DFT results

Calculations on a (112) slab of tetragonal Nb<sub>5</sub>Si<sub>3</sub> [I4/mcm, no. 140] (outermost layer a half-occupied layer of Nb, subsurface Nb) with r²SCAN yield a surface formation energy of 2.60 J/m^2.
With r²SCAN, we obtain for the (110) surface of CsSbO2 [C2/c] (ending in Cs over O) a surface formation energy of 0.21 J/m^2.
Calculations on a (111) slab of tetragonal La<sub>4</sub>Cu<sub>4</sub>O<sub>4</sub>SeS<sub>3</sub> [P4mm, no. 99] with r²SCAN yield a surface formation energy of 0.80 J/m^2.
Calculations on a (101) slab of tetragonal Cu<sub>2</sub>AlBS<sub>4</sub> [I-4, no. 82] with r²SCAN yield a surface formation energy of 0.48 J/m^2.